According to r2SCAN meta-GGA, cubic Ag₆Mg₂Ca₃ in Im3̄m, cubic has a volume of the unit cell of 1011 Å³ and a number of formula units Z of 4. According to HSE06 hybrid DFT, tetragonal AlK₂HF₄ in P4/mmm, tetragonal has a conventional cell volume (8 atoms) of 128.9 Å³. At the MACE-MPA-0 (machine-learned potential) level, zinc-blende HgSe in F-43m shows a cell volume of 248.9 Å³, a number of formula units Z of 4 and a volume per atom of 31.11 Å³. At the r²SCAN+rVV10 level, monoclinic BaSb₂S₄ in P2₁/c, monoclinic shows a unit cell volume of 1485 Å³ and a number of atoms in the cell of 56. At the PBE+U level, orthorhombic SnMn₆O₈ in Immm, orthorhombic shows a cell volume V of 462.9 Å³ and a number of atoms in the cell of 30. According to r2SCAN meta-GGA, monoclinic CoSc₂Ge₂ in C2/m, monoclinic has a volume of the unit cell (Z = 4) of 339.8 Å³. At the r2SCAN meta-GGA level, orthorhombic CoY₂Ge₄ in Amm2, orthorhombic shows a unit cell volume (Z = 2) of 268.2 Å³. According to PET-OMat-S (machine-learned potential), triclinic Al₂GaInSc₈N₁₂ in P1̄, triclinic has a conventional cell volume (Z = 1) of 264.4 Å³. At the r2SCAN meta-GGA level, AlVO4 in P2/c shows a volume of the unit cell of 109.2 Å³ and a number of formula units Z of 2. At the r2SCAN meta-GGA level, hexagonal BeNaKF₄ in P6₃, hexagonal shows a unit cell volume of 210.3 Å³ and a number of atoms in the cell of 14. According to PET-OMAD-S (machine-learned potential), tetragonal PTO (remark: doubtful: it relaxed to a cell whose proportions differ from the given one's by over 8%) has a volume of the conventional unit cell of 63.20 Å³ and a number of formula units Z of 1. At the r²SCAN+rVV10 level, α-PbO2-type stannic oxide in Pbcn, orthorhombic shows a cell volume (12 atoms) of 141.2 Å³.